First-principles data

Crystal & Space group & Case & Method & Remark & Result \\
\hline
Sc3NbSn2C2 & P3m1, #156 & - & r2SCAN meta-GGA & - & orbital-resolved DOS at EF for Sc 3d (eV⁻¹ per Sc atom) 0.84; orbital-resolved DOS at EF for Nb 4d (eV⁻¹ per Nb atom) 1.06; orbital-resolved DOS at EF for Sn 5s (eV⁻¹ per Sn atom) 0.039; orbital-resolved DOS at EF for Sn 5p (eV⁻¹ per Sn atom) 0.32; orbital-resolved DOS at EF for C 2p (eV⁻¹ per C atom) 0.079 \\
ErMo5 & P4/mmm & - & PET-OMat-S (machine-learned potential) & - & lowest zone-centre optic mode frequency (negative when imaginary) 72.22 cm^-1 \\
Ba2Ag2AsP & P-6m2, #187 & holes & r²SCAN + spin-orbit coupling & The undoped crystal's own electrons and holes change the coefficient by 10 μV/K or more up to 10¹⁸ per cm³ at 600 K and up to 10¹⁹ at 900 K, and the second set's often at heavier doping and lower temperature too. Those values hang on the gap, and on giving electrons and holes the same relaxation time. r2SCAN usually makes a gap too narrow. HSE06 gives these bands a gap of 0.74 eV & Seebeck coefficient α for a doping density of 1e+18/cm³ at 900 K 133 μV/K; Seebeck coefficient α for a doping density of 1e+19/cm³ at 900 K 245 μV/K; Seebeck coefficient α for a doping density of 1e+20/cm³ at 900 K 162 μV/K \\
FeWO3F2 & Cmcm & - & r²SCAN+U shifted to the HSE06 gap & - & theoretical optical absorption onset relative to Eg 0.92 eV; photon energy at which the direct absorption coefficient reaches 10 μm⁻¹ 4.81 eV; absorption coefficient at 589 nm from direct transitions 0.00 per μm; photovoltaic efficiency limit of a 0.5 μm film from direct optical transitions 4.0 % \\
wurtzite AlN & P63mc, #186 & - & r2SCAN meta-GGA & signs depend on the cell's orientation & linear electrooptic coefficient r33 (electronic only) 0.78 pm/V; linear electrooptic coefficient r13 (electronic only) 0.01 pm/V; linear electrooptic coefficient r51 (electronic only) 0.01 pm/V \\
Pd7SnAs2 & I4/mmm, #139 & - & r2SCAN meta-GGA & - & perceptual lightness L* 80; a* 0.00; CIELAB b* (+ yellow, − blue) 9; CIELAB chroma 9 \\
FeCo(110) on KZnF3(110) & - & - & r²SCAN+rVV10 with HSE06 band edges & this method failed a lab check: a barrier's change between two metals on one substrate & Schottky barrier to the conduction band 2.20 eV; Schottky barrier to the valence band 4.18 eV \\
C15H19CoO & P-1, #2 & - & r²SCAN + spin-orbit coupling & - & energy separation of the spin-split valence bands 0.00 meV; valence-band spin-splitting coefficient α 0.00 eV Å; spin-orbit-induced spin splitting in the conduction band 0.00 meV; spin-splitting coefficient αCB 0.00 eV Å \\
AlF3 & Cmcm, #63 & - & r2SCAN meta-GGA & - & mh* (∥ c) 2.6 m0; b-axis hole effective mass 7.3 m0; hole eff. mass (a direction) 12 m0 \\
NaLiCe2S4 & Imma & - & r2SCAN meta-GGA & - & Ce 5d orbital occupancy per atom 1.7; Ce 4f orbital occupancy per atom 1.2; Ce 4f-band center vs. VBM (occupied states) -0.41 eV; S 3p orbital occupancy per atom 4.8; S 3p-band center vs. VBM (occupied states) -3.21 eV \\
Ca2CrRuO6 & C2/m, #12 & - & r²SCAN+U & - & size of the Cr NMR quadrupolar coupling CQ 1.09 MHz; highest zero-field quadrupole resonance frequency of the Cr nuclei 0.615 MHz; principal component of the electric field gradient at the ruthenium site -0.44 ×10²¹ V/m²; asymmetry parameter of the electric field gradient at Ru 0.24; size of the Ru NMR quadrupolar coupling CQ 4.93 MHz; highest zero-field quadrupole resonance frequency of the Ru nuclei 1.46 MHz \\
Zr2WMn3 & R-3m, #166 & - & r2SCAN meta-GGA & - & volume magnetization μ0M 0.48 T; electron spin polarisation at εF -3 % \\
BaPb5S6 & C2/m, #12 & - & r²SCAN+rVV10 & - & distance to the convex hull 6 meV/atom; cohesive energy (E_coh) 3.98 eV per atom; ρ 6.93 g cm⁻³; DFT+SOC formation energy -0.860 eV per atom \\
RhPdZnGa & P4mm, #99 & - & r2SCAN meta-GGA & - & density of states at the Fermi level 0.30 per eV per atom \\
CaMgMnF6 & P-31c, #163 & - & r²SCAN+U & - & stiffness coefficient c11 151 GPa; stiffness coefficient c12 74.8 GPa; stiffness coefficient c13 65.0 GPa; stiffness coefficient c33 83.7 GPa; stiffness coefficient c44 48.1 GPa; stiffness coefficient c15 -1.6 GPa \\
ZnVF6 & P312, #149 & - & DFT (PBEsol) & without LO-TO splitting & top zone-centre optical mode 618 cm^-1 \\